According to r²SCAN+rVV10, C4H12Cl4Se2Te (space group P21/c) has a B/G ratio of 2.24, a longitudinal wave velocity of 2.72 km/s, a S-wave velocity VS of 1.44 km/s, an average acoustic velocity of 1.61 km/s, a Debye temperature (ΘD) of 199 K and a minimal lattice thermal conductivity (k_min) of 0.54 W/(m K).
According to r²SCAN+rVV10, PbC12N4H10Cl2 (space group P-1) has a B/G ratio of 2.11, a longitudinal wave velocity of 3.05 km/s, a S-wave velocity VS of 1.64 km/s, an average acoustic velocity of 1.83 km/s, a Debye temperature (ΘD) of 236 K and a minimal lattice thermal conductivity (k_min) of 0.66 W/(m K).
According to DFT-r2SCAN, CaMgSn6 (space group P4/mmm) (remark: metallic, and in good metals electrons carry most of the heat) has a B/G ratio of 3.56, a longitudinal wave velocity of 3.32 km/s, a S-wave velocity VS of 1.50 km/s, an average acoustic velocity of 1.69 km/s, a Debye temperature (ΘD) of 170 K and a minimal lattice thermal conductivity (k_min) of 0.40 W/(m K).
According to DFT-r2SCAN, YAg2SnS4 (space group P2/m) (remark: metallic, and in good metals electrons carry most of the heat) has a B/G ratio of 3.07, a longitudinal wave velocity of 4.35 km/s, a S-wave velocity VS of 2.07 km/s, an average acoustic velocity of 2.33 km/s, a Debye temperature (ΘD) of 252 K and a minimal lattice thermal conductivity (k_min) of 0.62 W/(m K).
At the DFT-r2SCAN level, Mg2Ni6N (space group Fm-3m) (remark: metallic, and in good metals electrons carry most of the heat) shows a B/G ratio of 2.75, a longitudinal wave velocity of 5.97 km/s, a S-wave velocity VS of 2.96 km/s, an average acoustic velocity of 3.32 km/s, a Debye temperature (ΘD) of 444 K and a minimal lattice thermal conductivity (k_min) of 1.3 W/(m K).
According to DFT-r2SCAN, YOsB2 (space group Pnma) (remark: metallic, and in good metals electrons carry most of the heat) has a B/G ratio of 1.57, a longitudinal wave velocity of 6.29 km/s, a S-wave velocity VS of 3.69 km/s, an average acoustic velocity of 4.09 km/s, a Debye temperature (ΘD) of 525 K and a minimal lattice thermal conductivity (k_min) of 1.4 W/(m K).
At the r²SCAN+rVV10 level, NiRhTe4 (space group P2/m) (remark: metallic, and in good metals electrons carry most of the heat) shows a B/G ratio of 2.07, a longitudinal wave velocity of 3.42 km/s, a S-wave velocity VS of 1.85 km/s, an average acoustic velocity of 2.07 km/s, a Debye temperature (ΘD) of 215 K and a minimal lattice thermal conductivity (k_min) of 0.48 W/(m K).
According to DFT-r2SCAN, Ag2Sc2GeO6 (space group C2/m) has a B/G ratio of 3.06, a longitudinal wave velocity of 5.34 km/s, a S-wave velocity VS of 2.55 km/s, an average acoustic velocity of 2.87 km/s, a Debye temperature (ΘD) of 354 K and a minimal lattice thermal conductivity (k_min) of 1.0 W/(m K).
At the DFT-r2SCAN level, HfTi2Mo (space group Immm) (remark: metallic, and in good metals electrons carry most of the heat) shows a B/G ratio of 2.22, a longitudinal wave velocity of 4.96 km/s, a S-wave velocity VS of 2.63 km/s, an average acoustic velocity of 2.94 km/s, a Debye temperature (ΘD) of 334 K and a minimal lattice thermal conductivity (k_min) of 0.83 W/(m K).
According to r²SCAN+U, Na2MgMnO4 (space group P2/m) has a B/G ratio of 1.40, a longitudinal wave velocity of 7.86 km/s, a S-wave velocity VS of 4.75 km/s, an average acoustic velocity of 5.25 km/s, a Debye temperature (ΘD) of 723 K and a minimal lattice thermal conductivity (k_min) of 2.1 W/(m K).
According to DFT-r2SCAN, LaNiRhSbP (space group P4/nmm) (remark: metallic, and in good metals electrons carry most of the heat) has a B/G ratio of 2.13, a longitudinal wave velocity of 5.00 km/s, a S-wave velocity VS of 2.69 km/s, an average acoustic velocity of 3.00 km/s, a Debye temperature (ΘD) of 338 K and a minimal lattice thermal conductivity (k_min) of 0.82 W/(m K).
At the DFT-r2SCAN level, Cu2HgSiSe3S (space group Cm) shows a B/G ratio of 2.60, a longitudinal wave velocity of 4.18 km/s, a S-wave velocity VS of 2.10 km/s, an average acoustic velocity of 2.36 km/s, a Debye temperature (ΘD) of 252 K and a minimal lattice thermal conductivity (k_min) of 0.60 W/(m K).
According to DFT-r2SCAN, Mg2ScTaO6 (space group R3) has a B/G ratio of 1.83, a longitudinal wave velocity of 7.31 km/s, a S-wave velocity VS of 4.11 km/s, an average acoustic velocity of 4.57 km/s, a Debye temperature (ΘD) of 612 K and a minimal lattice thermal conductivity (k_min) of 1.7 W/(m K).
At the DFT-r2SCAN level, Li2TaO3 (space group Immm) (remark: metallic, and in good metals electrons carry most of the heat) shows a B/G ratio of 1.47, a longitudinal wave velocity of 6.37 km/s, a S-wave velocity VS of 3.81 km/s, an average acoustic velocity of 4.21 km/s, a Debye temperature (ΘD) of 601 K and a minimal lattice thermal conductivity (k_min) of 1.8 W/(m K).
According to r²SCAN+U, La2CoPdO6 (space group R-3) has a B/G ratio of 2.66, a longitudinal wave velocity of 5.90 km/s, a S-wave velocity VS of 2.95 km/s, an average acoustic velocity of 3.31 km/s, a Debye temperature (ΘD) of 427 K and a minimal lattice thermal conductivity (k_min) of 1.2 W/(m K).
At the DFT-r2SCAN level, Cs3Gd(PO4)2 (space group P21) shows a B/G ratio of 2.41, a longitudinal wave velocity of 3.69 km/s, a S-wave velocity VS of 1.90 km/s, an average acoustic velocity of 2.13 km/s, a Debye temperature (ΘD) of 236 K and a minimal lattice thermal conductivity (k_min) of 0.58 W/(m K).